Calculated properties

GaCr₄S₈ (F-43m) by r2SCAN -> calculated electronic band gap 0.00 eV